## Sn1 Te4 Zn2 in P-42m
HSE06+SOC results
undoped Seebeck coefficient with scattering by density of states (300 K): -276 μV/K
undoped Seebeck coefficient with scattering by density of states (600 K): -178 μV/K
undoped Seebeck coefficient with scattering by density of states (900 K): -150 μV/K

## (100)-oriented Al1 In1 Sr1 Te4 surface in P4/nbm, d_slab = 4.1 Å
DFT-PBEsol results
surface electron affinity: 3.76 eV